PBEsol gives HfTi2GeC4 (P3m1) a cell volume V of 105.6 Å³, a number of atoms in the cell of 8 and a volume per atom of 13.20 Å³.
vdW-DF3-opt2 gives CsCl-type CsBr (Pm-3m) a volume of the conventional unit cell of 76.66 Å³ and a number of formula units Z of 1.
rVV10 predicts that NiAs-type PtPb has a conventional cell volume (Z = 2) of 96.08 Å³.
EAM (force field) predicts that CoNiCuAl (F-43m) has a unit-cell volume (16 atoms) of 199.5 Å³.